Calculated properties

According to r2SCAN+rVV10, Mo2Te3Se [Pm] has a K0 of 39 GPa.
At the PET-MAD-S 1.6 (machine-learned potential) level, GaB2P2Sb [P3m1] shows a K0 of 108 GPa.
According to PET-MAD-S 1.6 (machine-learned potential), InBN2 [P-4m2] has a K0 of 221 GPa.
According to DFT (r2SCAN), YAu6In intermetallic [Pmm2] has a K0 of 118 GPa.
At the r2SCAN+rVV10 level, ScSnS2Br [Pnma] shows a K0 of 35 GPa.
At the DFT (r2SCAN) level, lanthanum silver sulfide (LaAg3S3) [R-3] shows a K0 of 59 GPa.
According to DFT (r2SCAN), Fe5GaAl4 intermetallic [P4/mmm] has a K0 of 141 GPa.
At the DFT (r2SCAN) level, ErFe2Co3 [P6/mmm] shows a K0 of 148 GPa.
At the PBEsol0+SOC level, BaAsH [P2_1/m] shows a K0 of 34 GPa.
According to DFT (r2SCAN), Sr2NiIr2 [Immm] has a K0 of 94 GPa.
According to DFT (r2SCAN), CaPd2GeSi [I4mm] has a K0 of 106 GPa.
At the DFT (r2SCAN) level, V3GeC [Cmcm] shows a K0 of 212 GPa.